Calculated properties

crystal, symmetry, method, RPA correction to the DFT formation energy [eV/atom]
SrNiF6, R-3, derived from r2SCAN and from the RPA on formation and cohesion (on r2SCAN's orbitals), 0.21
HfP2S6, #43, derived from r2SCAN and from the RPA on formation and cohesion (on r2SCAN's orbitals), 0.061